First-principles data

At the r2SCAN meta-GGA level, AgBi₂O₆ (C2/m) shows a unit cell volume of 253.6 Å³ and a number of atoms in the cell of 18.
At the HSE06 hybrid DFT level, NaSbF6 (P312) shows a volume of the conventional unit cell of 124.1 Å³, a number of atoms in the cell of 8 and a volume per atom of 15.51 Å³.
At the PBE0+SOC level, Li₂O₆SiTe (R3) shows a unit-cell volume (hexagonal axes, Z = 3) of 296.4 Å³.
According to LAK, orthorhombic PSi has a unit cell volume (Z = 24) of 1056 Å³ and a volume per atom of 22.01 Å³.
According to PBEsol+D3(BJ), CsPbCl2Br (P4/mmm) has a volume of the conventional unit cell of 179.8 Å³ and a number of formula units Z of 1.
According to DFT (PBEsol), RaMgBiH (P3m1) has a conventional cell volume of 108.8 Å³ and a number of atoms in the cell of 4.
According to r2SCAN meta-GGA, NaVO2F2 (P2/c) has a unit-cell volume (24 atoms) of 293.8 Å³.
At the r²SCAN+rVV10 level, NbTiN (P4/nmm) shows a volume of the conventional unit cell (Z = 2) of 78.58 Å³ and a volume per atom of 13.10 Å³.
At the r2SCAN meta-GGA level, HfO₃Zn (I4/mcm) shows a volume of the unit cell (Z = 4) of 241.3 Å³ and a volume per atom of 12.07 Å³.
At the r2SCAN meta-GGA level, NaS₂Sb (C2/m) shows a cell volume of 377.0 Å³ and a number of atoms in the cell of 16.
According to PET-OMAD-S (machine-learned potential), Al₂GaMg₂ (P2/m) has a conventional cell volume of 92.16 Å³ and a number of formula units Z of 1.
According to LAK, Cd3HgS3Se (P4/mmm) has a unit cell volume of 180.3 Å³ and a number of atoms in the cell of 8.